With r2SCAN+rVV10, we obtain for Os₂NiLa₆Br₃ (C2/m) an energy of formation of -0.98 eV per atom. As measured, Mg2TiO4 (Fd-3m) has a formation enthalpy of -2164 kJ/mol (298 K). With r2SCAN+U, we obtain for tetragonal magnesium orthotitanate an energy of formation of -3.19 eV per atom. With r2SCAN+rVV10, we obtain for ZnK₂Rb₂P₂ (R3̄m) an energy of formation of -0.50 eV per atom. Calculations on GaInRb₂As₂H₂ (P3m1) (1/1 SL) with DFT-HSE06 yield an energy of formation of -0.41 eV per atom. With DFT-r2SCAN, we obtain for Al₄AgO₇ (C2/m) an energy of formation of -2.73 eV per atom. Calculations on Ga₃Ir₂Ni (P4/mmm) with DFT-r2SCAN yield an energy of formation of -0.40 eV per atom. Calculations on Ti₂LiCl₆ (C2/m) with r2SCAN+U+rVV10 yield an energy of formation of -1.95 eV per atom. With TPSS, we obtain for MnHg₂MgTe₄ (P4̄m2) (remark: not the ground state; doubtful: it includes the strain energy of another functional's geometry) an energy of formation of -0.31 eV per atom.